Computed values

At the r²SCAN with spin–orbit coupling level, hole carriers in orthorhombic barium metatantalate [Pmma] shows a Seebeck coefficient α for a doping density of 1e+18/cm³ at 900 K of 832 uV/K, a Seebeck coefficient α for a doping density of 1e+19/cm³ at 900 K of 633 uV/K, a Seebeck coefficient α for a doping density of 1e+20/cm³ at 900 K of 435 uV/K and a Seebeck coefficient α for a doping density of 1e+21/cm³ at 900 K of 236 uV/K.
At the r²SCAN with spin–orbit coupling level, electrons in CaAl2As2O7 [R32] shows a Seebeck coefficient α for a doping density of 1e+18/cm³ at 900 K of -736 uV/K, a Seebeck coefficient α for a doping density of 1e+19/cm³ at 900 K of -537 uV/K, a Seebeck coefficient α for a doping density of 1e+20/cm³ at 900 K of -339 uV/K and a Seebeck coefficient α for a doping density of 1e+21/cm³ at 900 K of -140 uV/K.
According to r²SCAN with spin–orbit coupling, hole carriers in rhombohedral cesium hexafluoroniobate [R-3] (remark: The holes are so heavy that they may hop rather than move in bands, which the calculation assumes) has a Seebeck coefficient α for a doping density of 1e+18/cm³ at 900 K of 953 uV/K, a Seebeck coefficient α for a doping density of 1e+19/cm³ at 900 K of 755 uV/K, a Seebeck coefficient α for a doping density of 1e+20/cm³ at 900 K of 556 uV/K and a Seebeck coefficient α for a doping density of 1e+21/cm³ at 900 K of 357 uV/K.
At the r²SCAN with spin–orbit coupling level, conduction electrons in tetragonal Bi2O2Sr5 [P4/mmm] (remark: The undoped crystal's own electrons and holes change the coefficient by 10 μV/K or more up to 10¹⁸ per cm³ at 600 K and up to 10¹⁹ at 900 K, and the second set's often at heavier doping and lower temperature too. Those values hang on the gap, and on giving electrons and holes the same relaxation time. r2SCAN usually makes a gap too narrow. HSE06 gives these bands a gap of 0.63 eV) shows a Seebeck coefficient α for a doping density of 1e+18/cm³ at 900 K of -159 uV/K, a Seebeck coefficient α for a doping density of 1e+19/cm³ at 900 K of -289 uV/K and a Seebeck coefficient α for a doping density of 1e+20/cm³ at 900 K of -133 uV/K.